DFT results

r2SCAN+rVV10 run on SnAg₃Se₂S₂ (C2, #5) finished: modulus of the sulfur nuclear quadrupole coupling e²Qq/h = 17.3 MHz, frequency of the uppermost S NQR line = 8.64 MHz
r2SCAN+U run on BiWO2 (R-3m) finished: average volume per atom = 16.4 Å³/atom
HSE06 + SOC run on SnS₂ (stannic sulfide) (R-3m, #166), conduction-band electrons finished: (S²σ/τ)_max at T = 300 K = 14 ×10¹⁰ W/(m K² s), (S²σ/τ)_max at T = 600 K = 41 ×10¹⁰ W/(m K² s), (S²σ/τ)_max at T = 900 K = 70 ×10¹⁰ W/(m K² s)
r²SCAN run on Nb₃S₂ (I4/mmm, #139) finished: superconducting energy gap = 0.24 meV, relative spread of the superconducting gap = 120 %, London penetration length = 58 nm, coherence length = 320 nm, renormalized Sommerfeld coefficient γ0(1 + λep) = 7.1 mJ/(K² mol of formula units), Fermi-level density of states g(EF) summed over spin = 0.40 per eV per atom
r²SCAN run on GaZn₃Cu₄Ca₂ (P-4m2, #115) finished: 4p orbital population per Ga atom (occupied states) = 3.2, occupied Ga 4p band centre relative to EF = -2.67 eV
GFN1-xTB (tight binding) run on TiSi₃C₄ (Amm2, #38), +2.25% uniaxial strain along [010], other dimensions held finished: E_strain = 5.641 meV atom⁻¹, applied uniaxial stress (σ > 0 for tension) = 7.001 GPa
r²SCAN run on Sn₂Pd₄MgLi (R-3m, #166) finished: interband part of Im ε(ω) at a photon energy of 0.5 eV = 24, interband part of Im ε(ω) at a photon energy of 0.75 eV = 6.3, interband part of Im ε(ω) at a photon energy of 1 eV = 2.7, interband part of Im ε(ω) at a photon energy of 1.25 eV = 1.4, interband part of Im ε(ω) at a photon energy of 1.5 eV = 0.99, interband part of Im ε(ω) at a photon energy of 2 eV = 2.4
r2SCAN+rVV10 run on Y4Sb3Te (Pmmm) finished: bulk elastic modulus = 67 GPa